DFT results

## PuOF [P4/nmm]
r²SCAN+U results
6d orbital population per Pu atom (occupied states): 1.1
occupied Pu 6d band center relative to the valence band maximum: -5.32 eV
5f orbital population per Pu atom (occupied states): 5.2
occupied Pu 5f band center relative to the valence band maximum: -0.87 eV
2p orbital population per O atom (occupied states): 4.7
occupied O 2p band center relative to the valence band maximum: -4.16 eV

## rhombohedral ThCdAsN [R-3m]
r2SCAN meta-GGA results
4s orbital population per As atom (occupied states): 1.7
occupied As 4s band center relative to the valence band maximum: -10.77 eV
4p orbital population per As atom (occupied states): 4.4
occupied As 4p band center relative to the valence band maximum: -2.46 eV
2p orbital population per N atom (occupied states): 3.9
occupied N 2p band center relative to the valence band maximum: -2.51 eV

## monoclinic MgHf₄S₈ [C2/m]
r2SCAN meta-GGA results
5d orbital population per Hf atom (occupied states): 2.8
3p orbital population per S atom (occupied states): 4.7
centroid of the occupied S 3p PDOS (E_F = 0): -4.37 eV

## Gd5O4(TeO3)2Cl3 [C2/m]
r2SCAN meta-GGA results
5d orbital population per Gd atom (occupied states): 1.2
occupied Gd 5d band center relative to the valence band maximum: -2.41 eV
4f orbital population per Gd atom (occupied states): 7.1
occupied Gd 4f band center relative to the valence band maximum: -2.41 eV
5s orbital population per Te atom (occupied states): 1.3
occupied Te 5s band center relative to the valence band maximum: -8.17 eV

## Cu4CoS4 [I-42m]
r2SCAN meta-GGA results
3d orbital population per Cu atom (occupied states): 9.6
centroid of the occupied Cu 3d PDOS (E_F = 0): -2.79 eV
3d orbital population per Co atom (occupied states): 7.6
centroid of the occupied Co 3d PDOS (E_F = 0): -3.35 eV
3p orbital population per S atom (occupied states): 4.9
centroid of the occupied S 3p PDOS (E_F = 0): -4.39 eV

## cubic Cu₆GaO₈Cl [Fm-3m]
r2SCAN meta-GGA results
3d orbital population per Cu atom (occupied states): 9.2
occupied Cu 3d band center relative to the valence band maximum: -2.99 eV
4s orbital population per Ga atom (occupied states): 0.6
occupied Ga 4s band center relative to the valence band maximum: -6.32 eV
4p orbital population per Ga atom (occupied states): 0.7
occupied Ga 4p band center relative to the valence band maximum: -4.81 eV

## orthorhombic Y₃ScPd₄ [Pmmm]
r2SCAN meta-GGA results
4d orbital population per Y atom (occupied states): 2.0
centroid of the occupied Y 4d PDOS (E_F = 0): -2.50 eV
3d orbital population per Sc atom (occupied states): 1.7
centroid of the occupied Sc 3d PDOS (E_F = 0): -2.23 eV
4d orbital population per Pd atom (occupied states): 9.3
centroid of the occupied Pd 4d PDOS (E_F = 0): -3.48 eV

## tetragonal MgMnGaO₄ [P4₁22]
r²SCAN+U results
2p orbital population per O atom (occupied states): 5.1
occupied O 2p band center relative to the valence band maximum: -3.50 eV